Calculated properties

AlNbTa2B8 (space group P6/mmm) | DFT (r2SCAN) | unit cell volume (12 atoms): 108.2 Å³
Cd4SeTe3 (space group P3m1) | TM | unit cell volume: 263.7 Å³ | number of formula units Z: 1
Y2SSe2 (space group C2/m) | hybrid DFT (HSE06) | cell volume V (20 atoms): 553.4 Å³
RbNiZn4Sb2 (space group P4/mmm) | r²SCAN+rVV10 | volume of the conventional unit cell: 182.3 Å³ | number of atoms in the cell: 8